DFT-HSE06 predicts that InGaSb2 (P3m1, trigonal) (-3% uniaxial strain along [11-20]) (remark: doubtful: the step to a band edge, which was taken from another method's bands, may not hold here) has a calculated band-gap energy of 0.00 eV. In experiments on unstrained Ga0.5In0.5Sb (alloy, F-43m), the band gap is 0.34 eV.

DFT-PBE predicts that WPdSi (Pnma, orthorhombic) has a unit cell dimension a of 6.519 Å, a lattice parameter b of 3.640 Å, a lattice parameter c of 7.472 Å, a ρ of 11.93 g/cc, an average nearest-neighbour interatomic distance of 2.449 Å and a smallest interatomic separation of 2.356 Å.

r²SCAN+rVV10 predicts that BiInTe (R-3m, rhombohedral) has an E_form of -0.26 eV atom⁻¹.

DFT-r2SCAN predicts that FeCoP (Pnma, orthorhombic) has a magnetization μ_0M (r2SCAN) of 0.77 T.

DFT-PBE predicts that HfTa2C3 (P-3m1) has a density of states within about 0.2 eV of the Fermi energy of 0.267 states/eV per atom.

r²SCAN+rVV10 predicts that Ca2BiVO6 (Cmc21) has a ρ of 5.02 g/cc, an energy relative to the most stable decomposition products of -41 meV atom⁻¹ and a cohesive energy (E_coh) of 5.65 eV atom⁻¹.

DFT-r2SCAN predicts that CsPbAsO4 (C2) (remark: without LO-TO splitting) has an ω_max(Γ) of 814 1/cm.

DFT-PBEsol gives IrRhAl2 (P4/mmm) a ρ of 10.94 g/cc, an average nearest-neighbour interatomic distance of 2.582 Å, a unit cell dimension a of 4.221 Å, a lattice parameter c of 2.975 Å and a mean bond length between the Ir site and its 8 nearest neighbours of 2.582 Å.

DFT-PBEsol gives B19 WIr (+0.75% biaxial strain in the (001) plane) a resistivity ρ at 300 K of 10.9 μΩ-cm.

DFT-r2SCAN predicts that Ca2AgZn (Fm-3m, cubic) has a ρ of 4.25 g/cc, an energy relative to the most stable decomposition products of 47 meV atom⁻¹, a cohesive energy (E_coh) of 2.37 eV atom⁻¹ and a DOS at the Fermi level of 0.73 per eV per atom.

r²SCAN+U gives MgMn2F6 (P4_2/mnm, tetragonal) a volume per atom of 12.4 Å3/atom.

GFN1-xTB (tight binding) gives zinc-blende BeSe (+0.75% uniaxial strain along [111]) a total energy per atom referenced to zero strain of 0.584 meV atom⁻¹ and a tension-positive uniaxial stress of 1.469 GPa.